Computed values

Compound, Space group, Theory, Zero-point energy (r2SCAN) [meV per atom], "Lattice vibrational entropy (r2SCAN, T = 298 K) [J/(mol K)]"
SnSbSe3, R3m, "r2SCAN+rVV10, harmonic", 19.8, 222.5